First-principles data

Task: estimate the hybrid DFT (HSE06) result for interstitial H in amorphous Al3O3N (remark: this method missed its lab check in oxides; a learned potential made the glass; only 2 of 6 sites gave a value).
Answer: σ of the vertical level E − EV over sites, q = 0 → +1 1.30 eV

Q: What does GFN1-xTB (tight binding) give for Ga6AlInAs7Sb in Cm?
A: The atomic volume is 24.3 A^3/atom.

Task: estimate the DFT (r2SCAN) result for In4Al2As3P3 in P3m1.
Answer: wavenumber of the lowest-lying optical phonon at the Brillouin zone centre (negative if imaginary) 34.42 cm⁻¹, average lattice thermal conductivity at 300 K 23.60 W/m-K, basal-plane (⊥ c) lattice thermal conductivity at T = 300 K 27.32 W/m-K and isotopically pure lattice thermal conductivity κ_pure at 300 K, averaged over x, y and z 23.64 W/m-K

Q: What does PET-OMAD-S (machine-learned potential) give for ordered Ba0.875Sr0.125O in P-6m2?
A: The G_VRH is 29.11 GPa, the Hill-averaged Young's modulus is 76.99 GPa, the Γ-point frequency of the computational cell's topmost phonon branch is 424.2 cm⁻¹, the formation energy referenced to the P63/mmc phases of BaO and SrO is 11.94 meV atom⁻¹, the ν_VRH is 0.322 and the longitudinal sound speed in the polycrystalline material is 4.234 km/s.